Computed values

[DFT (LDA)] CeCu2Sn2 (space group I4/mmm): unit cell volume = 198.5 Å³, number of formula units Z = 2
[r²SCAN+rVV10] TiTeF8 (space group P2_12_12_1): unit cell volume = 558.4 Å³, number of atoms in the cell = 40
[MACE-MPA-0 (machine-learned potential)] Zr3W2Si3 (space group P6_3/mcm): unit cell volume (Z = 2) = 270.7 Å³, volume per atom = 16.92 Å³
[DFT (LDA)] Ti3Cu (space group Pm-3n): unit cell volume = 115.2 Å³, number of formula units Z = 2, volume per atom = 14.40 Å³
[HISS] Hf4Zr2CoBi2 (space group Amm2): unit cell volume = 382.7 Å³, number of atoms in the cell = 18
[hybrid DFT (HSE06)] Pt4Au (space group C2/m): unit cell volume (Z = 2) = 155.7 Å³
[DFT (r2SCAN)] 8H-ZnS (space group P63mc): unit cell volume = 313.1 Å³, number of formula units Z = 8, volume per atom = 19.57 Å³
[PET-OMat-S (machine-learned potential)] Ge3Si5 (space group Pm): unit cell volume (16 atoms) = 344.8 Å³